Pd14AgSe [Amm2]; DFT (r2SCAN); Bader partial charge averaged over Pd sites: -0.01 e; Bader partial charge averaged over Ag sites: 0.19 e; Bader partial charge averaged over Se sites: -0.03 e
U2O(PO4)2 [Cmce]; r2SCAN+U; Bader partial charge averaged over U sites: 2.76 e; Bader partial charge averaged over P sites: 3.89 e; Bader partial charge averaged over O sites: -1.48 e
BaBi$_5$ [Cmmm]; r2SCAN+rVV10; Bader partial charge averaged over Ba sites: 1.20 e; Bader partial charge averaged over Bi sites: -0.24 e
KBS$_2$ (potassium metathioborate) [R-3c]; DFT (r2SCAN); Bader partial charge averaged over K sites: 0.84 e; Bader partial charge averaged over B sites: 1.77 e; Bader partial charge averaged over S sites: -1.31 e
Y$_2$RhAu$_3$Al$_4$ [P-4m2]; DFT (r2SCAN); Bader partial charge averaged over Y sites: 1.78 e; Bader partial charge averaged over Rh sites: -1.79 e; Bader partial charge averaged over Au sites: -2.85 e; Bader partial charge averaged over Al sites: 1.69 e
Cs3Sn2I4Br3 [Imm2]; r2SCAN+rVV10; Bader partial charge averaged over Cs sites: 0.86 e; Bader partial charge averaged over Sn sites: 1.07 e; Bader partial charge averaged over I sites: -0.65 e; Bader partial charge averaged over Br sites: -0.69 e
CsRbSiTe$_2$S [C2/m]; r2SCAN+rVV10; Bader partial charge averaged over Cs sites: 0.78 e; Bader partial charge averaged over Rb sites: 0.81 e; Bader partial charge averaged over Si sites: 1.70 e; Bader partial charge averaged over Te sites: -0.94 e; Bader partial charge averaged over S sites: -1.42 e
Sc$_2$AuZn$_2$ [Cm]; DFT (r2SCAN); Bader partial charge averaged over Sc sites: 1.56 e; Bader partial charge averaged over Au sites: -1.91 e; Bader partial charge averaged over Zn sites: -0.61 e
K2PbBr4 [Cmmm]; r2SCAN+rVV10; Bader partial charge averaged over K sites: 0.84 e; Bader partial charge averaged over Pb sites: 1.18 e; Bader partial charge averaged over Br sites: -0.72 e
K2TiSi3O9 [P63/m]; DFT (r2SCAN); Bader partial charge averaged over K sites: 0.88 e; Bader partial charge averaged over Ti sites: 2.47 e; Bader partial charge averaged over Si sites: 3.32 e; Bader partial charge averaged over O sites: -1.58 e
YSc$_2$PtAu$_2$In$_3$ [Amm2]; DFT (r2SCAN); Bader partial charge averaged over Y sites: 1.73 e; Bader partial charge averaged over Sc sites: 1.63 e; Bader partial charge averaged over Pt sites: -1.66 e; Bader partial charge averaged over Au sites: -1.79 e; Bader partial charge averaged over In sites: 0.09 e
PbBiF$_7$ [P2$_1$]; DFT (r2SCAN); Bader partial charge averaged over Pb sites: 2.53 e; Bader partial charge averaged over Bi sites: 2.37 e; Bader partial charge averaged over F sites: -0.70 e